Calculated properties

Within PET-OMat-S+D3(BJ) (machine-learned potential), Ga₂In₂SSe₃ (#156) is found to have a unit cell volume of 208.8 Å³ and a number of formula units Z of 1.
Within MACE-MPA-0 (machine-learned potential), Zn2Ge (Fm-3m) is found to have a cell volume of 219.8 Å³ and a number of atoms in the cell of 12.
Within HSE06, NbSiAs (P4/nmm) is found to have a unit cell volume of 95.51 Å³, a number of atoms in the cell of 6 and a volume per atom of 15.92 Å³.
RuGd₂O₅ (#5) was studied in r²SCAN, where its volume of the unit cell equals 415.4 Å³ and its number of atoms in the cell equals 32.